orthorhombic CaYZn3 (space group Cmcm) was studied in r²SCAN, where its mean atomic volume equals 22.2 Å3/atom.
Within r²SCAN, tetragonal Sr3Ge2O7 (space group I4/mmm) is found to have an average self-force constant of Sr of 139 N/m, an average self-force constant of Ge of 374 N/m and an average self-force constant of O of 182 N/m.
cubic Cu3CdTi4O12 (space group Im-3) was studied in HSE06, where its computed minimum direct band gap equals 3.35 eV.
Within r²SCAN, orthorhombic SrCaSi (space group Pnma) is found to have a stiffness coefficient c44 of 28.3 GPa, a stiffness coefficient c55 of 23.2 GPa and a stiffness coefficient c66 of 31.7 GPa.
Within GW (G₀W₀@r2SCAN), tetragonal La3Ta2N5S2 (space group I4/mmm) is found to have a computed minimum direct band gap of 1.19 eV, a VBM quasiparticle weight Z of 0.73, a Z factor at the conduction band edge of 0.79, a computed Eg (with SOC) of 0.87 eV and a computed direct gap Eg,dir with spin-orbit coupling included of 1.08 eV.
Within r²SCAN, α-CeAl3 (space group P63/mmc) is found to have an electric field gradient Vzz at Al of 0.32 ×10²¹ V/m², an asymmetry parameter of the electric field gradient at Al of 0.60, an unsigned quadrupole coupling constant (QCC) of Al of 1.15 MHz and a highest pure quadrupole resonance frequency of aluminum of 0.325 MHz.
Fr2KGdBr6 (space group Fm-3m) was studied in r2SCAN+rVV10, where its net magnetization equals 0.20 T.
Within r²SCAN, LiInSi2O6 (space group C2/c) is found to have a me* (DOS) of 0.47 m₀, a Nc at 300 K of 8.2e+18 per cm³, a CB1–CB2 separation of 2.73 eV, a hole effective mass mh* of 5.1 m₀, a hole DOS effective mass of 7.5 m₀ and a hole effective density of states (Nv) at 300 K of 5.2e+20 per cm³.
rhombohedral In3Au3AlAs7 (space group R3m) was studied in MACE-MPA-0 (machine-learned potential) (remark: without LO-TO splitting), where its ω_max(Γ) equals 300 cm^-1.
Within r2SCANh, tetragonal MnRuIrBe (space group P4mm) (remark: the magnetic order is undecided) is found to have a maximum on-site magnetic moment of 3.63 Bohr magnetons, a net magnetization of 0.63 T and a ferromagnetic stabilization energy relative to the lowest competing magnetic order of 13 meV per magnetic atom.
orthorhombic La4IrPt3 (space group Pmm2) was studied in r²SCAN, where its mean atomic volume equals 24.9 Å3/atom.
Within BEEF-vdW, hexagonal Hf4NiGaN2 (space group P-6m2) is found to have a DOS near EF (about ±0.2 eV) of 0.622 states/eV per atom.
Within HSE06, tetragonal NbRuAl2 (space group P4/mmm) is found to have a bulk elastic modulus of 181 GPa.
Within r2SCAN+rVV10, monoclinic C3H5AgOS2 (space group P21/c) is found to have a stiffness coefficient c46 of -1.2 GPa.
Within r2SCAN+rVV10, Cs2Sc2UTe6 (space group C2/m) is found to have an average QTAIM atomic volume of Cs of 40.0 Å³, an average QTAIM atomic volume of Sc of 12.0 Å³, an average QTAIM atomic volume of U of 22.6 Å³ and an average QTAIM atomic volume of Te of 47.3 Å³.
Within r²SCAN, RbSmMo2O8 (space group Pbcn) is found to have a me* along c of 2.2 m₀ and an electron effective mass along a of 2.3 m₀.
monoclinic ZrFeZn11 (space group C2/m) was studied in r²SCAN, where its magnetization M equals 0.00 μ_B/atom.
Within PBEsol, tetragonal PbO2 (space group I41/amd) is found to have a crystal density of 8.202 g/cm^3, a mean nearest-neighbour (NN) spacing of 2.171 Å, a unit-cell parameter a of 4.239 Å, a unit cell dimension c of 10.78 Å and a shortest interatomic distance involving Pb of 2.171 Å. Experiment gives PbO2 (plattnerite, P42/mnm) a density of 9.375 g/cm³ (given as specific gravity).
ZnGa2GeP4 (space group I-42m) was studied in HSE06, where its computed minimum direct band gap equals 2.17 eV, its crystal density equals 4.11 g/cm^3 and its formation energy with respect to competing phases equals 2 meV atom⁻¹.
Within r²SCAN, orthorhombic La3Pt2Ag2Ge4 (space group Immm) is found to have a bulk elastic modulus of 97 GPa.
BaSbTe3 (space group P212121) was studied in r2SCAN+rVV10, where its electron effective mass along a equals 0.14 m₀, its me* along c equals 0.31 m₀ and its electron effective mass along [010] equals 3.5 m₀.
monoclinic BaOs(PO4)2 (space group C2/m) was studied in r2SCAN shifted to the HSE06 gap, where its zero-frequency electronic refractive index equals 1.83, its clamped-ion dielectric permittivity ε(∞) equals 3.36, its index of refraction at 589 nm equals 1.92, its long-wavelength birefringence equals 0.033, its birefringence Δn at 589 nm equals 0.088 and its photon energy hν at the 1 per micron onset of direct absorption equals 2.28 eV.
triclinic AlTiW2O8 (space group P-1) was studied in HSE06, where its computed VBM–CBM gap equals 1.13 eV.
I vacancy in Ra2B5O9I (space group Pnn2) (site 2b at 0 0.5 -0.13, in the growth that favours it most) was studied in r2SCAN with HSE06 band edges, where its E_form at the VBM (q = +1) equals -2.77 eV, its E_form at the VBM (q = 0) equals 0.78 eV and its E_form at the VBM (q = -1) equals 5.87 eV.
cubic Laves phase CePt2 was studied in optB88-vdW, where its site-resolved spin magnetic moment of Ce equals 0.78 Bohr magnetons.
Within r²SCAN, BaLa2Ti3O10 (space group P21/m) is found to have a mean atomic volume of 13.3 Å3/atom.
Within r²SCAN, orthorhombic ScAu2In2 (space group Pmmn) is found to have an average QTAIM atomic volume of Sc of 11.7 Å³, an average QTAIM atomic volume of Au of 26.5 Å³ and an average QTAIM atomic volume of In of 21.8 Å³.
orthorhombic La2AuAlTe5 (space group Cmc21) was studied in r2SCAN+rVV10, where its hole effective mass along [010] equals 0.30 m₀, its hole eff. mass (c direction) equals 0.93 m₀ and its hole effective mass along [100] equals 1.3 m₀.
Within r²SCAN, orthorhombic SrInGa3 (space group Cmcm) is found to have an optical reflectivity R at 450 nm of 57 %, an optical reflectivity R at 550 nm of 61 %, an optical reflectivity R at 633 nm of 60 % and an optical reflectivity R at 650 nm of 59 %.
Within r2SCAN+rVV10, RbRuCl6 (space group Cccm) is found to have an electron effective mass along [010] of 3.2 m₀, a me* along c of 3.3 m₀ and an electron effective mass along a of 36 m₀.
S vacancy in Zn4BeS5 (space group I-4m2) (site 2c at 0 0.5 0.25) was studied in r2SCAN with HSE06 band edges, where its zero-phonon line for electron capture in charge state +2 equals 1.89 eV, its relaxation energy for electron capture in charge state +2 equals 0.92 eV, its mean phonon energy ħω for electron capture at q = +2 equals 16 meV, its lower bound on the Huang–Rhys factor S for electron capture in charge state +2 equals 56.9, its classical barrier for electron capture by multiphonon emission at a center of charge +2 equals 0.25 eV and its peak emission energy Eem for electron capture at charge +2 (if radiative) equals 0.97 eV.
Si_Co[0] in tetragonal Co4NiSi5 (space group P4/m) (calculated in a cell of 30 atoms) was studied in r²SCAN (remark: doubtful: the run may have ended in a false, metastable or unconverged electronic or spin state), where its DOS near EF (about ±0.4 eV) equals 0.413 states/eV per atom, its electron spin polarization in an energy window around EF equals -15.52 %, its net spin magnetic moment per cell equals 2.448 Bohr magnetons and its largest on-site spin moment equals 0.479 Bohr magnetons.